Simulation summary

Formula, Symmetry, System, Theory, Remark, Result
BaCuO2(O2), P-1, -, r2SCAN+U, -, formation energy from the elements -1.3 eV atom⁻¹
Ni6GaTe2 (010), Cmmm, -, RPBE, -, RPBE adsorption energy of COOH -0.17 eV; RPBE adsorption energy of HCOO -0.43 eV; DFT-RPBE adsorption energy of COOH relative to that of HCOO 0.27 eV
K2TiRuO6, Fm-3m, -, PBEsol+DMFT, -, long-time d-shell moment in the paramagnet (maximum over sites) 0.790 μ_B; maximum instantaneous local moment of a d shell 1.847 μ_B; quasiparticle mass renormalisation 1.562
BaH2SiP4O14, P-1, hole carriers, HSE06 + spin-orbit coupling, "The holes are so heavy that they may hop rather than move in bands, which the calculation assumes", thermoelectric power (TEP) at 300 K with doping of 1e+18 per cubic centimetre 764 μV K⁻¹; thermoelectric power (TEP) at 300 K with doping of 1e+19 per cubic centimetre 565 μV K⁻¹; thermoelectric power (TEP) at 300 K with doping of 1e+20 per cubic centimetre 366 μV K⁻¹; thermoelectric power (TEP) at 300 K with doping of 1e+21 per cubic centimetre 165 μV K⁻¹